formula  system  expt.  method  lowest Γ-point phonon frequency excluding acoustic modes (imaginary reported as negative) [cm^-1]  phonon thermal conductivity κph in the plane normal to c at 300 K [W/(m·K)]
moissanite-6H (carborundum)  started as P63mc  thermal conductivity = 4.9 W/(cm K) (6H, in the basal plane, 298 K)  DFT (PBEsol)  139.7  411.8